DFT results

Compound; Symmetry; System; lab value; Theory; Remark; Result
Cu4 O4 S1 Se3 Y4; P4mm; -; -; r2SCAN; -; cell volume per atom 16.1 Å^3/atom
rhombohedral BaTiO3(11-20)/InN(11-20) junction; -; -; -; r2SCAN+rVV10; -; "work of separation W_sep 1.27 J m⁻²; minimum atom–atom distance between film and substrate 2.10 angstrom; potential step due to the interface dipole -0.90 eV"
Y3Pt2ZnIn3; P-62m; -; -; r2SCAN; -; "R at λ = 450 nm 48 %; R at λ = 550 nm 53 %; R at λ = 633 nm 62 %; R at λ = 650 nm 63 %"
Ba2ZrO4(110)/TiO2(110) [P4_2/mnm] stack, coincidence cell 2; -; -; -; r2SCAN+rVV10 with HSE06 band edges; -; "barrier height for holes going from Ba2ZrO4 to TiO2 0.196 eV; barrier height for electrons going from TiO2 to Ba2ZrO4 1.43 eV"
Al1 Nb1 O6 Sr2; Fm-3m; under biaxial strain of +0.75% in the (111) plane; -; HSE06; doubtful; m_h* (harmonic average over directions) 1.123 mₑ
Mn1 Sc3 Se8 Tl4; R-3m; -; -; r2SCAN+rVV10; -; m(Mn) 4.18 μ_B
Ge1 In1 O3; P-31m; nitrogen at the oxygen position, in the growth regime where the defect forms most readily; -; r2SCAN with HSE06 band edges; further charges may be stable; formation energy for E_F in the middle of the band gap 2.72 eV
CrTa3Se6; P6322; -; -; r2SCAN; -; density of states at the Fermi energy 0.29 per eV per atom
Tl2Hg2PtBr8; C2/m; -; -; r2SCAN+rVV10; -; "theoretical E_g (direct) 1.92 eV; theoretical energy gap including spin-orbit interaction 1.59 eV"
TlFeUSe3; Cmcm; -; -; r2SCAN+rVV10; -; density of states at the Fermi energy 0.47 per eV per atom
TaMoSe3Te; P3m1; -; -; rVV10; -; E_f -0.55 eV/atom
ZrN(100)/ferroelectric orthorhombic ZrO2(100) junction; -; -; -; r2SCAN+rVV10; -; "minimum atom–atom distance between film and substrate 2.09 angstrom; potential step due to the interface dipole -1.87 eV"
TiSi2(111) [Fddd]/TaRu(101) junction; -; -; -; r2SCAN+rVV10; -; "work of separation W_sep 3.69 J m⁻²; minimum atom–atom distance between film and substrate 2.30 angstrom; V_CPD -0.02 eV"
sillimanite (Al2SiO5); Pnma; at 600 K; -; r2SCAN; -; "median group velocity of heat-carrying phonons along the direction of highest thermal conductivity 3.6 km s⁻¹; median lifetime of heat-carrying phonons along the direction of highest thermal conductivity 2.9 ps"
Nb2 Zn1; P4/nmm; -; -; HSEsol; -; density of states N(E) averaged over approximately E_F ± 0.2 eV 0.690 states/eV per atom
Sc3CoAu2; P4/mmm; -; -; PBEsol; without LO-TO splitting; maximum zone-center phonon frequency (no LO-TO splitting) 275 cm⁻¹
As1 N1 Sr2 Zn1; P2_1/m; 300 K; -; r2SCAN; -; "single-grain lattice thermal conductivity κ_l (a axis, 100 nm grain) 2.2 W/mK; lattice thermal conductivity along the b axis within a single 100 nm grain 4.0 W/mK; lattice thermal conductivity along the c axis within a single 100 nm grain 1.8 W/mK"
double perovskite Ca2NiWO6; -; 600 K; -; r2SCAN+U; -; "phonon frequency at 50% of cumulative κ_lat (grain size 100 nm) 78 cm⁻¹; phonon frequency at 90% of cumulative κ_lat (grain size 100 nm) 277 cm⁻¹"
wurtzite AlN; P63mc; Sc on Al's site next to Si on Al's site; -; HSE06; -; "complex binding energy (Sc(Al)^0 + Si(Al)^+1 ⇌ (Sc(Al)-Si(Al))^+1, energy released on pairing) 0.09 eV; complex binding energy (Sc(Al)^0 + Si(Al)^+1 + e⁻ ⇌ (Sc(Al)-Si(Al))^0, energy released on pairing) 0.57 eV; complex binding energy (Sc(Al)^0 + Si(Al)^-1 ⇌ (Sc(Al)-Si(Al))^-1, energy released on pairing) 0.73 eV"
Br4 In1 K1 Mn1; P2_1/m; -; -; r2SCAN+U+rVV10; -; energy offset ΔE to the next same-spin valence band 0.01 eV
NiRe2O8; P-3m1; +3% biaxial strain in the (0001) plane; -; SCAN+rVV10; -; "largest local spin magnetic moment μ_spin 1.719 μ_B; elastic strain energy 7.832 meV/atom; mean biaxial stress (tension positive) 2.583 GPa"
P2 Pd1; Pa-3; -; P2 Pd1 (C2/c): band gap = 0.65 eV; r2SCAN with spin–orbit coupling; -; r2SCAN gap with SOC 0.16 eV
Ni on AlN(0001); -; -; -; r2SCAN; -; specific interfacial energy 2.65 J m⁻²
Rh2Al9; P21/c; -; -; r2SCAN; -; "mean Bader effective charge Q_B of Rh -5.06 e; mean Bader effective charge Q_B of Al 1.12 e"
Ag1 Bi1 F6 Ni1; P-31c; -; -; HSE06; -; "theoretical E_g (direct) 4.62 eV; theoretical energy gap including spin-orbit interaction 4.03 eV"
Mg3 O6 Te1; R3; -; -; r2SCAN; -; "wavenumber of the most intense Raman band 719 cm⁻¹; percentage of the total Raman spectral area in the strongest line 76; scattering efficiency of the strongest Raman line 270 ×10⁻⁹ per cm per sr; Raman scattering efficiency dS/dΩ summed over all modes 350 ×10⁻⁹ per cm per sr; average high-frequency dielectric constant ε_∞ 3.23"
Cr3 Fe1 Ti2; R-3m; -; -; r2SCAN; -; "mean Bader atomic volume of titanium 10.6 Å^3; mean Bader atomic volume of chromium 14.4 Å^3; mean Bader atomic volume of iron 15.7 Å^3"
Ba1 Mg4 Pb2 Si1; P4/mmm; -; -; r2SCAN; -; "ρ 5.178 g/cm³; average nearest-neighbor distance ⟨d_NN⟩ 2.975 angstrom; lattice parameter a 4.774 angstrom; unit-cell parameter c 9.526 angstrom; ⟨d⟩ from the Pb site to its 5 NNs 2.943 angstrom"
Bi3 Sb1 Se2 Te4; R3m; uniaxially strained by -0.75% along [1-100]; -; rVV10; -; lowest zone-center optical phonon frequency (negative if imaginary) 18.49 cm⁻¹
Al5 Cu2 Y1; Immm; -; -; r2SCAN; -; "L* value 84; a* coordinate in CIELAB color space -3; colour coordinate b* -2; C*_ab 3"
Ga6 Mg5; Cmmm; -; -; r2SCAN; -; "modulus of rigidity 25.1 GPa; elastic modulus 65.1 GPa; Poisson ratio 0.30; ρ 4.14 g/cm³; incompressibility K 48.6 GPa; Ranganathan–Ostoja-Starzewski anisotropy index 2.6"
MgF2(110)/Zn2SnO4(001) [spinel (100)] junction; -; -; -; r2SCAN+rVV10; -; "work of separation W_sep 0.62 J m⁻²; minimum atom–atom distance between film and substrate 2.03 angstrom; potential step due to the interface dipole 1.72 eV"